DFT-r2SCAN gives hexagonal BaNb3O6 (space group P6322, #182) a magnetic moment per atom of 0.00 μB per atom. DFT (LDA) predicts that SrMnCl4 (space group P2/m) (on the lattice of CaMnCl4) has a magnetic moment per atom of 0.83 μB per atom. r2SCAN+rVV10 gives triclinic CdBr2Cl3 (space group P-1, #2) a magnetic moment per atom of 0.00 μB per atom. DFT-r2SCAN predicts that Fe6Co (space group C2/m) has a magnetic moment per atom of 2.53 μB per atom. DFT-r2SCAN predicts that orthorhombic ZrMnAl (space group Amm2, #38) (remark: the magnetic order is undecided) has a magnetic moment per atom of 0.38 μB per atom. r2SCAN+rVV10 predicts that orthorhombic MgBe2S3 (space group Cmc21, #36) has a magnetic moment per atom of 0.00 μB per atom. DFT-PBEsol gives orthorhombic VAu2 (space group Cmcm, #63) (+1.2% biaxial strain in the (010) plane) a magnetic moment per atom of 0.00 μB per atom. r2SCAN+rVV10 predicts that Bi2IrO5 (space group Pm) has a magnetic moment per atom of 0.00 μB per atom. v2-sregTM gives rhombohedral Zr2VRe (space group R-3m, #166) a magnetic moment per atom of 0.00 μB per atom. r2SCAN+rVV10 gives triclinic RbKMnS3 (space group P-1, #2) a magnetic moment per atom of 0.00 μB per atom. r2SCAN+U predicts that monoclinic Bi6VO8(PO4)2 (space group C2, #5) has a magnetic moment per atom of 0.00 μB per atom. DFT-r2SCAN predicts that orthorhombic Ca6Rh2Sn (space group Immm, #71) has a magnetic moment per atom of 0.14 μB per atom. r2SCAN+rVV10 gives Li3SnF6 (space group R-3) a magnetic moment per atom of 0.00 μB per atom. DFT-r2SCAN predicts that orthorhombic YbAu3 (space group Pmmn, #59) has a magnetic moment per atom of 0.00 μB per atom. r2SCAN+U gives Pt2CrTiO6 (space group P-1) (remark: the magnetic order is undecided) a magnetic moment per atom of 0.00 μB per atom. DFT-r2SCAN predicts that tetragonal V9InSn2 (space group P4/mmm, #123) has a magnetic moment per atom of 0.00 μB per atom. DFT-PBEsol predicts that VSi2 (space group I4/mmm) has a magnetic moment per atom of 0.00 μB per atom. r2SCAN+rVV10 predicts that tetragonal Cs2IrI2Br4 (space group I4/mmm, #139) has a magnetic moment per atom of 0.11 μB per atom. LAK gives hexagonal Gd5Si3 (space group P63/mcm, #193) a magnetic moment per atom of 4.74 μB per atom. r2SCAN+rVV10 gives monoclinic K2UNpS6 (space group P21/c, #14) a magnetic moment per atom of 0.30 μB per atom. r2SCAN+rVV10 predicts that rhombohedral Cu2SnBr6 (space group R-3, #148) has a magnetic moment per atom of 0.00 μB per atom. PBE0 gives cubic BaSrHfZrO6 (space group F-43m, #216) a magnetic moment per atom of 0.00 μB per atom. DFT-r2SCAN predicts that hexagonal YSc3Mg3 (space group P63/m, #176) has a magnetic moment per atom of 0.00 μB per atom. DFT-r2SCAN predicts that triclinic Sr3MnN4 (space group P1, #1) has a magnetic moment per atom of 0.12 μB per atom.